DFT results

At the r2SCAN+rVV10 level, Pb4SSe3 (P21/m, #11) shows a unit cell volume (16 atoms) of 452.3 Å³ and a volume per atom of 28.27 Å³.
At the r²SCAN level, ZrTi2CuN (P4/mmm) shows a unit cell volume (Z = 1) of 73.35 Å³.
According to GGA-PBEsol, AlAu6Pd (I4/mmm, #139) has a unit cell volume of 261.3 Å³, a number of formula units Z of 2 and a volume per atom of 16.33 Å³.
According to r2SCAN+rVV10, Cs2I6Th (Fm-3m, #225) has a unit cell volume of 1704 Å³ and a number of atoms in the cell of 36.
At the r²SCAN level, Ag2NiS4V (P-42m, #111) shows a unit cell volume (Z = 1) of 189.6 Å³.
At the HSE level, KPb2Rb3Zn2 (Pm, #6) shows a unit cell volume (8 atoms) of 325.3 Å³ and a volume per atom of 40.67 Å³.
According to LDA, SSe3Zn4 (P-43m, #215) has a unit cell volume of 165.3 Å³, a number of atoms in the cell of 8 and a volume per atom of 20.66 Å³.
According to GGA-PBEsol, FePt4Ni7 (P-1) has a unit cell volume (Z = 1) of 146.0 Å³.
According to HSE, Li2O3Si (Cmc21, #36) has a unit cell volume of 235.2 Å³, a number of formula units Z of 4 and a volume per atom of 9.800 Å³.
According to r2SCAN+rVV10, C16H9CrMnO7 (P-1, #2) has a unit cell volume of 755.5 Å³ and a number of formula units Z of 2.
According to mBEEF, BaMgSi (Pnma, #62) has a unit cell volume of 332.9 Å³ and a number of atoms in the cell of 12.
At the r²SCAN level, GeMnRuTi (I-4m2, #119) shows a unit cell volume of 112.2 Å³, a number of formula units Z of 2 and a volume per atom of 14.03 Å³.
According to r²SCAN, Ir2TiAl (I4/mmm) has a unit cell volume (8 atoms) of 113.9 Å³ and a volume per atom of 14.24 Å³.
According to LDA, GaTi8N4 (I4/m) has a unit cell volume (26 atoms) of 310.4 Å³.
According to PET-OMat-S (machine-learned potential), CGeSiSn (R3m, #160) has a unit cell volume (hexagonal axes, Z = 3) of 227.7 Å³.
At the PBE0 level, AgLiO4W (I-4, #82) shows a unit cell volume of 228.5 Å³ and a number of atoms in the cell of 14.